First-principles data

Compound & Space group & Functional & Result \\
\hline
USnTe & P4/nmm & r2SCAN+rVV10 & partial DOS of U 6d states at E$_{F}$ per eV and U atom 0.17; partial DOS of U 5f states at E$_{F}$ per eV and U atom 2.19; partial DOS of Sn 5s states at E$_{F}$ per eV and Sn atom 0.020; partial DOS of Sn 5p states at E$_{F}$ per eV and Sn atom 0.26; partial DOS of Te 5s states at E$_{F}$ per eV and Te atom 0.004; partial DOS of Te 5p states at E$_{F}$ per eV and Te atom 0.16 \\
W$_{3}$Cr$_{4}$ & I4/mmm & DFT (r2SCAN) & partial DOS of W 5d states at E$_{F}$ per eV and W atom 0.18; partial DOS of Cr 3d states at E$_{F}$ per eV and Cr atom 0.19 \\
Ti5RuRh4 & P4/mmm & DFT (r2SCAN) & partial DOS of Ti 3d states at E$_{F}$ per eV and Ti atom 1.13; partial DOS of Ru 4d states at E$_{F}$ per eV and Ru atom 0.30; partial DOS of Rh 4d states at E$_{F}$ per eV and Rh atom 0.73 \\
Zr$_{5}$Fe$_{4}$Ir & P4/mmm & DFT (r2SCAN) & partial DOS of Zr 4d states at E$_{F}$ per eV and Zr atom 0.43; partial DOS of Ir 5d states at E$_{F}$ per eV and Ir atom 0.49; partial DOS of Fe 3d states at E$_{F}$ per eV and Fe atom 0.86 \\
KRhP & P4/nmm & r2SCAN+rVV10 & partial DOS of Rh 4d states at E$_{F}$ per eV and Rh atom 0.46; partial DOS of P 3p states at E$_{F}$ per eV and P atom 0.43 \\